Computed values

Cl2HfI2 (P2/c) | HSE06 | calculated band-gap energy 3.35 eV
C16H21BrO (P21) | HSE06 | calculated band-gap energy 4.59 eV
Ac4Al3CrO12 (Im-3m) | HSE06 | calculated band-gap energy 5.01 eV
BiCoS (Pmn2_1) | HSE06 (remark: doubtful) | calculated band-gap energy 0.28 eV
B12Ba8Ga10O41 (P-1) | HSE06 | calculated band-gap energy 5.53 eV
BaCaF7V (P2_1/c) | HSE06 | calculated band-gap energy 3.70 eV
VZrCN (R3m) | rVV10 | calculated band-gap energy 0.00 eV
Br2LiO4Sb3 (Amm2) | HSE06 | calculated band-gap energy 2.50 eV
Sr2CaO3 (P-3m1), +0.5% biaxial strain in the (0001) plane | GW (G0W0 from HSE06) | calculated band-gap energy 5.70 eV
Ga2K3N3 (Cmcm) | HSE06 | calculated band-gap energy 0.00 eV
Ba2Ga2O5 (C2/m) | HSE06 | calculated band-gap energy 4.53 eV
Au5Cu2Pt (Pbam) | r²SCAN | calculated band-gap energy 0.00 eV
cadmium germanium nitride (I-42d) | HSE06 | calculated band-gap energy 2.02 eV
As4Mn5 (Cmc2_1) | r²SCAN | calculated band-gap energy 0.00 eV
RuScSn (P4/nmm) | r²SCAN | calculated band-gap energy 0.00 eV
BaN4Ta2 (Cc) | HSE06 | calculated band-gap energy 3.63 eV
(110)-oriented CuPtTaZn surface (F-43m), 13.0 Å film | HSE06 | calculated band-gap energy 0.00 eV
Ag2Cl6NaY (R3), at 6 GPa | GW (G0W0 from HSE06) | calculated band-gap energy 5.55 eV
HfSe3TaTe (P3m1) | HSE06 | calculated band-gap energy 0.00 eV
Sc3Ni2RhSn3 (P-62m) | HSE06 | calculated band-gap energy 0.00 eV
Bi2O6SnZn (R3) | GW (G0W0 from PBEsol) | calculated band-gap energy 4.06 eV
BaGa3Sn (I4mm) | HSE06 | calculated band-gap energy 0.00 eV
C11H8AgN3O3S (P-1) | HSE06 | calculated band-gap energy 3.80 eV
NaGaTe2 (I4/mcm) | HSE06 | calculated band-gap energy 0.86 eV